Simulation summary

| Compound | Symmetry | Functional | Result |
|---|---|---|---|
| Nb4N2PAs | P-6m2 | r2SCAN | unit cell volume 110.7 Å³; number of formula units Z 1 |
| AlAsAuCl | P3m1 | rev-vdW-DF2 | unit cell volume 109.4 Å³; number of atoms in the cell 4 |